YZr2Zn [P4mm], neutral Zn vacancy, 32-atom cell, from the pure elements
functional: SevenNet-l3i5 (machine-learned potential)
defect formation energy: 1.09 eV

InAl3N4 [Pm], neutral V_{N} (site 6 of 8), pure-element reservoirs, 32-atom supercell
functional: r²SCAN+D3(BJ)
remark: doubtful: it includes the strain energy of another functional's geometry
defect formation energy: 5.24 eV

In3Se2S [C2/m], neutral S_{Se} (site 2 of 2), pure-element reservoirs, 36-atom supercell
functional: mBEEF
remark: doubtful: it includes the strain energy of another functional's geometry
defect formation energy: -0.20 eV

VSbS4 [C2/m], neutral V vacancy, V-rich
functional: r²SCAN+rVV10
defect formation energy: 5.05 eV

strontium fluorapatite (Sr5(PO4)3F), neutral V_{P}, P-rich
functional: r2SCAN meta-GGA
defect formation energy: 13.41 eV

B2 NiGa [Pm-3m], neutral Ni vacancy, Ni-rich
functional: r2SCAN meta-GGA
defect formation energy: 0.22 eV

CsCdCl2Br [P4/mmm], neutral Cs vacancy, 40-atom cell, from the pure elements
functional: SevenNet-l3i5+D3(BJ) (machine-learned potential)
defect formation energy: 4.15 eV

GdPd2O4 [I4_1/a], neutral Gd_{Pd}, pure-element reservoirs, 28-atom supercell
functional: MACE-MPA-0 (machine-learned potential)
defect formation energy: -6.29 eV

MgPd2Au5 [Pbam], neutral Pd vacancy, 32-atom cell, from the pure elements
functional: MACE-MPA-0 (machine-learned potential)
defect formation energy: 1.02 eV

YAu5 [F-43m], neutral V_{Au} (6-fold site), 24-atom cell, Y-rich growth conditions
functional: DFT (PBEsol)
defect formation energy: -0.20 eV

K2YBiS4 [P2/m], neutral K vacancy (site 1 of 2), 32-atom cell, from the pure elements
functional: SevenNet-0 (machine-learned potential)
defect formation energy: 2.25 eV

HfNi6Sb [P4/mmm], neutral V_{Sb}, pure-element reservoirs, 32-atom supercell
functional: AM05
remark: doubtful: it includes the strain energy of another functional's geometry
defect formation energy: 2.97 eV